ordered ZnTe0.5Se0.5 [Cm], substitutional aluminum impurity at the zinc site, site 2a: 0 0 0 by hybrid DFT (HSE06) => (+/0) defect level above the top of the valence band 2.09 eV, (+/0) defect level below the bottom of the conduction band 0.02 eV
TiAlLa3Se7 [P6_3] by hybrid DFT (HSE06) => calculated electronic band gap 1.31 eV
MgGeTeO6 [P-31c], tellurium on the germanium site by r2SCAN with HSE06 band edges (remark: further charges may be stable) => (2+/+) defect level above the top of the valence band 3.20 eV, (2+/+) defect level below the bottom of the conduction band 1.52 eV, (+/0) defect level above the top of the valence band 3.25 eV, (+/0) defect level below the bottom of the conduction band 1.48 eV
PbLi2GeSe4 [I-42m] by DFT (r2SCAN) => energy above the convex hull 0.0 meV per atom, cohesive energy Ec 3.35 eV atom⁻¹, ρ_calc 5.27 g cm⁻³, formation energy with SOC -0.819 eV atom⁻¹
NiVO4 [P2/c], at 4.5 GPa by DFT (PBEsol) => volume per atom 8.9 A^3/atom
Ni2RhIr5Zr8 [Cm] by PET-OMat-S (machine-learned potential) => volume per atom 18.2 A^3/atom
MoCo3Si5 [I-4m2] by DFT (r2SCAN) => volume per atom 13.1 A^3/atom
Ag2Sr8Ge [Cm] by DFT (r2SCAN) => average Bader charge of Sr 0.95 e, average Bader charge of Ag -2.48 e, average Bader charge of Ge -2.64 e
Pt2B(0001)/monoclinic HfZrO4(102) [ferroelectric hafnia (210)] by r2SCAN+rVV10 (remark: this method failed a lab check: work of separation) => W_sep 1.38 J/m²
Mg4Sb2O9 [P-1] by DFT (r2SCAN) => band gap Eg neglecting spin-orbit coupling (r2SCAN) 3.15 eV
AuCuBaF6 [C2] by DFT (r2SCAN) => ρ_calc 5.957 g cm⁻³, mean nearest-neighbor separation 2.005 Å, lattice parameter c 7.469 Å, average of the 4 shortest interatomic distances from the Cu site 1.870 Å
Y2PbI2 [R-3m] by r2SCAN+rVV10 => VB1–VB2 splitting 0.00 eV